Calculated properties

formula & symmetry & method & result \\
\hline
potassium ferrite & I$\bar{4}$2d, No. 122 & r²SCAN+U & ρ 3.35 g/cm³ \\
Ba$_{3}$Sc$_{2}$WO$_{9}$ (barium scandium tungsten oxide) & P$\bar{3}$m1, No. 164 & r²SCAN+rVV10 & ρ 6.63 g/cm³; decomposition energy ΔE$_{d}$ (compound minus competing phases) -48 meV per atom; cohesive energy E$_{c}$ 6.67 eV atom⁻¹ \\
MnCrO4 & I41md & r²SCAN+U & ρ 5.05 g/cm³; decomposition energy ΔE$_{d}$ (compound minus competing phases) 13 meV per atom; DOS(E$_{F}$) 0.11 per eV per atom \\
KMnCl$_{2}$F$_{2}$ & C2/m, No. 12 & r2SCAN meta-GGA & ρ 2.72 g/cm³; decomposition energy ΔE$_{d}$ (compound minus competing phases) 11 meV per atom; cohesive energy E$_{c}$ 3.74 eV atom⁻¹ \\